DFT results

At the DFT-HSE06 level, cubic Ag3NbTe4 (space group #215) shows a computed band gap of 1.64 eV.